First-principles data

crystal	functional	remark	DC dielectric constant
amorphous Hf75Lu25 oxide	r2SCAN meta-GGA	a learned potential made the glass	18.3